- Nb4Al2CN [P-3m1]: PET-MAD-S 1.6 (machine-learned potential) lowest ω_opt(Γ) (< 0 if imaginary) 84.61 cm⁻¹
- RbAgTe [P4/nmm]: r2SCAN+rVV10 formation energy from the elements -0.7 eV per atom
- MgCdTe2 [P-4m2]: PET-OMAD-S (machine-learned potential) bulk elastic modulus 38 GPa
- YHCl2 [P6_3/mmc]: rev-vdW-DF2 formation energy from the elements -2.0 eV per atom
- Sc2InN3 [Immm]: PBEsol on HSE06 bands + spin-orbit coupling orientation-averaged electron mobility at 300 K 339.6 cm²/(V s), Tr(μ_h)/3 at T = 300 K 180.8 cm²/(V s)
- Mn3GaB [Pm-3m], double counting: fixed, kelvin: 600: PBEsol+DMFT at 600 K with a fixed double counting, paramagnetic DMFT-calculated electronic gap of the paramagnet 0.0 eV, largest long-lived local moment of the paramagnet along a single axis from dynamical mean-field theory 2.7 μB, highest DMFT-calculated instantaneous local moment along the quantization axis 3.09 μB
- shandite-type Ni3Pb2Se2: TPSS DOS within ~0.2 eV of E_F 0.609 states/eV per atom
- MgO [Fm-3m], +2% biaxial strain in the (111) plane: GGA-PBEsol lowest ω_opt(Γ) (< 0 if imaginary) 360.9 cm⁻¹
- RbAu [Pm-3m]: r2SCAN+rVV10 shear modulus of elasticity 10 GPa, Young's modulus 26 GPa
- WReO4 [P2_1]: r²SCAN centre of gravity of the occupied O p-orbital PDOS -6.45 eV
- La3ZnAg2 [P-3m1]: GGA-PBEsol DOS within ~0.4 eV of E_F 1.030 states/eV per atom, formation energy referenced to the Pm-3m phases of LaZn and LaAg 8.408 meV atom⁻¹
- ordered K0.5Na0.5MnO2 [C2/m]: r2SCAN+U+rVV10 calculated density 4.20 g/cm^3, signed distance to the hull of all other phases (positive above) 11 meV atom⁻¹